Simulation summary

Q: What does r2SCAN give for a (10-10) slab of In$_3$Se in R-3m, No. 166 (d$_{slab}$ = 6.8 Å)?
A: The average nearest-neighbour interatomic distance is 2.908 Å, the vertical distance between the film's topmost and bottommost nuclei is 6.740 Å and the closest atom–atom distance is 2.788 Å.

Q: What does r²SCAN+D3(BJ) give for rhombohedral moly disulfide (uniaxial [0001] strain of +3%, laterally clamped)?
A: The average nearest-neighbour interatomic distance is 2.402 Å, the shortest center-to-vertex distance in the Mo coordination polyhedron is 2.402 Å and the longest Mo bond length in the first coordination shell is 2.403 Å.

Q: What does r2SCAN give for LuPtC$_2$ in P4/nmm, No. 129 (lattice parameters set to LuNiC$_2$ values)?
A: The average nearest-neighbour interatomic distance is 1.759 Å and the Pt-site bond length averaged over the 4 nearest neighbours is 2.198 Å.

Q: What does PBEsol give for TiCu in P2$_1$/m, No. 11 (lattice parameters set to TiPt values)?
A: The average nearest-neighbour interatomic distance is 2.662 Å and the Cu-site bond length averaged over the 12 nearest neighbours is 2.769 Å.

Task: estimate the r2SCAN result for a (0 1 0) slab of La$_5$CoAu$_2$ in Pbam, No. 55 (d$_{slab}$ = 6.2 Å).
Answer: average nearest-neighbour interatomic distance 2.856 Å, vertical distance between the film's topmost and bottommost nuclei 4.941 Å and closest atom–atom distance 2.683 Å

Task: estimate the r²SCAN+D3(BJ) result for 1T-hafnium(IV) telluride (under biaxial strain of -3.6% in the (0001) plane, other dimensions fixed).
Answer: average nearest-neighbour interatomic distance 2.848 Å, shortest center-to-vertex distance in the Hf coordination polyhedron 2.848 Å and longest Hf bond length in the first coordination shell 2.848 Å

Q: What does PBEsol give for AuAs in Imma, No. 74 (lattice parameters set to AuP values)?
A: The average nearest-neighbour interatomic distance is 2.305 Å and the As-site bond length averaged over the 4 nearest neighbours is 2.325 Å.

Task: estimate the PBEsol result for the (100) surface of BaSrZr2O6 in I-42m (8.7 Å film).
Answer: average nearest-neighbour interatomic distance 2.131 Å, vertical distance between the film's topmost and bottommost nuclei 7.771 Å and closest atom–atom distance 1.924 Å

Task: estimate the HSE06 result for Rb$_4$HCl$_2$Br in P2/m, No. 10 (uniaxial [100] strain of +1%, laterally clamped).
Answer: average nearest-neighbour interatomic distance 3.301 Å, shortest center-to-vertex distance in the Cl coordination polyhedron 3.279 Å and longest Cl bond length in the first coordination shell 3.416 Å

Q: What does r2SCAN give for a (1 0 0) slab of Ti$_2$Ga$_3$ in P4/m, No. 83 (d$_{slab}$ = 9.3 Å)?
A: The average nearest-neighbour interatomic distance is 2.662 Å, the vertical distance between the film's topmost and bottommost nuclei is 8.460 Å and the closest atom–atom distance is 2.565 Å.

Task: estimate the PBEsol result for GaGe in P4/nmm, No. 129 (lattice parameters set to SnGe values).
Answer: average nearest-neighbour interatomic distance 3.036 Å and Ga-site bond length averaged over the 13 nearest neighbours 3.264 Å

Q: What does r2SCAN give for ScCo$_4$Zn in F-43m, No. 216 (uniaxial [111] strain of +4.5%, laterally clamped)?
A: The average nearest-neighbour interatomic distance is 2.537 Å, the shortest center-to-vertex distance in the Zn coordination polyhedron is 2.804 Å and the longest Zn bond length in the first coordination shell is 3.009 Å.

Q: What does r2SCAN give for TaSb$_2$ (tantalum diantimonide) in I4/mmm, No. 139 (lattice parameters set to HfSb$_2$ values)?
A: The average nearest-neighbour interatomic distance is 3.018 Å and the Ta-site bond length averaged over the 10 nearest neighbours is 3.107 Å.

Task: estimate the r2SCAN result for ordered BaS$_{0.25}$Se$_{0.75}$ in P4/mmm, No. 123 (lattice parameters set to Sr$_4$SSe$_3$ values).
Answer: average nearest-neighbour interatomic distance 3.088 Å and Ba-site bond length averaged over the 6 nearest neighbours 3.109 Å

Task: estimate the r2SCAN result for TiAlC$_2$ in P3m1, No. 156 (lattice parameters set to WAlC$_2$ values).
Answer: average nearest-neighbour interatomic distance 2.005 Å and Ti-site bond length averaged over the 4 nearest neighbours 2.025 Å

Q: What does r2SCAN give for a (1 1 0) slab of NiB (nickel monoboride) in I4$_1$/amd, No. 141 (d$_{slab}$ = 4.1 Å)?
A: The average nearest-neighbour interatomic distance is 1.888 Å, the vertical distance between the film's topmost and bottommost nuclei is 2.852 Å and the closest atom–atom distance is 1.759 Å.

Task: estimate the r2SCAN result for a (10-10) slab of Yb$_3$AuIn$_3$Ge$_2$ in P-62m, No. 189 (d$_{slab}$ = 6.3 Å).
Answer: average nearest-neighbour interatomic distance 2.864 Å, vertical distance between the film's topmost and bottommost nuclei 5.105 Å and closest atom–atom distance 2.753 Å

Task: estimate the r2SCAN result for Ti$_3$Mo$_5$ in P4/mmm, No. 123 (under biaxial strain of +2.4% in the (110) plane, other dimensions fixed).
Answer: average nearest-neighbour interatomic distance 2.705 Å, shortest center-to-vertex distance in the Ti coordination polyhedron 2.736 Å and longest Ti bond length in the first coordination shell 3.202 Å

Task: estimate the PBEsol result for Ti$_6$Ga$_2$C in I4/mmm, No. 139 (lattice parameters set to V$_6$Ga$_2$C values).
Answer: average nearest-neighbour interatomic distance 2.132 Å and average distance from the Ti site to its first coordination shell 1.983 Å

Task: estimate the r2SCAN result for AlGaTe2 in P4/nmm (-1.5% biaxial strain in the (001) plane, other dimensions held).
Answer: average nearest-neighbour interatomic distance 2.866 Å, shortest center-to-vertex distance in the Al coordination polyhedron 2.847 Å and longest Al bond length in the first coordination shell 2.917 Å

Q: What does r2SCAN give for ZrTaMo$_4$ in Cmmm, No. 65 (shear strain of +1.2% between the [010] and [001] directions)?
A: The average nearest-neighbour interatomic distance is 2.739 Å, the shortest center-to-vertex distance in the Ta coordination polyhedron is 2.836 Å and the longest Ta bond length in the first coordination shell is 3.209 Å.

Task: estimate the r2SCAN result for AgTl$_3$As$_2$Se$_2$ in P-4m2, No. 115 (lattice parameters set to AgIn$_3$As$_2$Se$_2$ values).
Answer: average nearest-neighbour interatomic distance 2.626 Å and Tl-site bond length averaged over the 4 nearest neighbours 2.658 Å

Q: What does HSE06 give for a (11-20) slab of MgPbSe$_2$ in R3m, No. 160 (d$_{slab}$ = 8.0 Å)?
A: The average nearest-neighbour interatomic distance is 2.679 Å, the vertical distance between the film's topmost and bottommost nuclei is 7.619 Å and the closest atom–atom distance is 2.537 Å.

Task: estimate the PBEsol result for MnRu in Pm-3m (on the lattice of MnFe).
Answer: average nearest-neighbour interatomic distance 2.401 Å and Ru-site bond length averaged over the 8 nearest neighbours 2.401 Å

Task: estimate the r²SCAN+D3(BJ) result for Hg$_3$GeO$_4$ in P1, No. 1 (under biaxial strain of +1.5% in the (100) plane, other dimensions fixed).
Answer: average nearest-neighbour interatomic distance 1.905 Å, shortest center-to-vertex distance in the Ge coordination polyhedron 1.744 Å and longest Ge bond length in the first coordination shell 1.787 Å

Task: estimate the PBEsol result for a (110) film of CaScZnGa (about 7 Å thick, with Ba for the outermost Ca).
Answer: average nearest-neighbour interatomic distance 2.895 Å, vertical height h between the lowest and highest atoms 6.689 Å and separation between a replacement atom and the closest atom in the rest of the thin film 3.259 Å

Task: estimate the r2SCAN result for CuGa$_2$PSe$_2$ in I-4m2, No. 119 (lattice parameters set to CuIn$_2$PSe$_2$ values).
Answer: average nearest-neighbour interatomic distance 2.515 Å and Ga-site bond length averaged over the 4 nearest neighbours 2.529 Å

Q: What does r2SCAN give for NbTaV in Imma (+3% shear strain between [100] and [001])?
A: The average nearest-neighbour interatomic distance is 2.711 Å, the shortest center-to-vertex distance in the Nb coordination polyhedron is 2.992 Å and the longest Nb bond length in the first coordination shell is 3.263 Å.

Task: estimate the r2SCAN result for BaNiGe in P4/nmm, No. 129 (lattice parameters set to CaNiGe values).
Answer: average nearest-neighbour interatomic distance 2.598 Å and Ba-site bond length averaged over the 10 nearest neighbours 3.207 Å

Task: estimate the r2SCAN result for Sc$_8$AsP$_3$Te$_4$ in R-3m, No. 166 (lattice parameters set to Sc$_8$AsP$_3$Se$_4$ values).
Answer: average nearest-neighbour interatomic distance 2.636 Å and Te-site bond length averaged over the 6 nearest neighbours 2.857 Å

Q: What does PBEsol give for a (0 1 0) slab of TaFeGe in Pnma, No. 62 (d$_{slab}$ = 5.7 Å)?
A: The average nearest-neighbour interatomic distance is 2.421 Å, the vertical distance between the film's topmost and bottommost nuclei is 4.360 Å and the closest atom–atom distance is 2.366 Å.

Task: estimate the HSE06 result for a (1 0 0) slab of ordered Cd$_{0.8}$Hg$_{0.2}$Se in I-4m2, No. 119 (d$_{slab}$ = 6.5 Å).
Answer: average nearest-neighbour interatomic distance 2.608 Å, vertical distance between the film's topmost and bottommost nuclei 4.726 Å and closest atom–atom distance 2.586 Å